Simulation summary

At the r²SCAN level, BaSi₆ON₈ (Imm2) (remark: signs depend on the cell's orientation) shows an electronic term of the EO tensor element r23 of 0.26 pm/V, an electronic term of the EO tensor element r42 of 0.26 pm/V and an electronic term of the EO tensor element r33 of -0.36 pm/V.

According to r²SCAN, SnGeO₄ (I4₁md) (remark: signs depend on the cell's orientation) has an electronic term of the EO tensor element r33 of 0.04 pm/V, an electronic term of the EO tensor element r13 of -0.02 pm/V and an electronic term of the EO tensor element r51 of -0.01 pm/V.

At the r²SCAN level, AlSiCN (P3m1) (remark: signs depend on the cell's orientation) shows an electronic term of the EO tensor element r33 of -0.22 pm/V, an electronic term of the EO tensor element r22 of 0.53 pm/V, an electronic term of the EO tensor element r13 of -0.26 pm/V and an electronic term of the EO tensor element r51 of -0.26 pm/V.

At the r²SCAN level, Ba3Si6O9N4 (P3) (remark: signs depend on the cell's orientation) shows an electronic term of the EO tensor element r51 of 0.05 pm/V, an electronic term of the EO tensor element r13 of 0.04 pm/V, an electronic term of the EO tensor element r22 of 0.14 pm/V, an electronic term of the EO tensor element r11 of -0.10 pm/V, an electronic term of the EO tensor element r41 of 0.00 pm/V and an electronic term of the EO tensor element r33 of 0.03 pm/V.

At the r²SCAN level, Ruddlesden-Popper Ca₃Ti₂O₇ (remark: signs depend on the cell's orientation) shows an electronic term of the EO tensor element r33 of 0.79 pm/V, an electronic term of the EO tensor element r23 of 0.39 pm/V, an electronic term of the EO tensor element r42 of 0.39 pm/V, an electronic term of the EO tensor element r13 of 0.31 pm/V and an electronic term of the EO tensor element r51 of 0.30 pm/V.

At the r²SCAN level, rhabdophane-type samarium phosphate (P6₄22) (remark: signs depend on the cell's orientation) shows an electronic term of the EO tensor element r41 of 0.00 pm/V.

According to r²SCAN and r²SCAN+rVV10, MgCdZn₂Se₄ (I-42m) (remark: signs depend on the cell's orientation) has an electronic term of the EO tensor element r63 of -1.94 pm/V and an electronic term of the EO tensor element r41 of -1.95 pm/V.